Computed values

formula  symmetry  method  calculated band gap [eV]
Na₂HgSe₂ (sodium mercury selenide)  #139  PBEsol  1.04
Zr₃PTe₃  #11  HSE06  0.00